compound, symmetry, method, remark, bulk modulus B [GPa]
orthorhombic Dy1 Ir3 Si2, "Imma, No. 74", r2SCAN, -, 219
CaIrIn, Pnma, PBEsol, -, 91
monoclinic Au3 Ba3 Zn1, "C2/m, No. 12", r²SCAN+rVV10, -, 36
Sr2NiRh4As3, P-4m2, r2SCAN, -, 126
Y2ScIn3, P4/mmm, r2SCAN, -, 64
rhombohedral La2 S3, "R-3c, No. 167", PET-MAD-S 1.6 (machine-learned potential), -, 54
orthorhombic As2 Ba1 Cu1 Sr1, "Cmc21, No. 36", PET-OMat-S (machine-learned potential), doubtful: it relaxed to a cell whose proportions differ from the given one's by over 8%, 34
orthorhombic B1 Ni1 W1, "Pnma, No. 62", r2SCAN, -, 336
rhombohedral In3 Rh2 Ti2, "R-3m, No. 166", r2SCAN, -, 121
monoclinic As2 Hg1, "C2/m, No. 12", r²SCAN+rVV10, -, 39
tetragonal Ag1 In1 Si1 Te4, "I-4, No. 82", PET-OMat-S (machine-learned potential), -, 25
TiCrIr6, P4/mmm, SevenNet-l3i5 (machine-learned potential), -, 321